First-principles data

BrK₂NaSe₂ in P6₃/mmc, no. 194 | r2SCAN+rVV10 | formation energy: -1.34 eV per atom
BaS₈Zn₇ in P4̄m2, no. 115, temperature: 300 | Boltzmann equation in r2SCAN | mean lattice thermal conductivity at 300 K by the Boltzmann equation in r2SCAN: 5.16 W/(m K) | mean width of the phonons, as a share of their frequency, in r2SCAN at 300 K: 2.2 % | share of the lattice thermal conductivity that is tunnelling between modes at 300 K by the Boltzmann equation in r2SCAN: 6 %